DFT results

At the r2SCAN level, La3CuAu3 (Imm2) shows an absorption of a small sphere in water (400 to 700 nm) of 28 μm²/μm³ and an absorption of a small sphere in water (700 to 1350 nm) of 5.0 μm²/μm³.
According to SevenNet-0+D3(BJ) (machine-learned potential), Na2La2SSe3 (P3m1) (remark: without LO-TO splitting) has a highest zone-center phonon frequency of 226 cm⁻¹.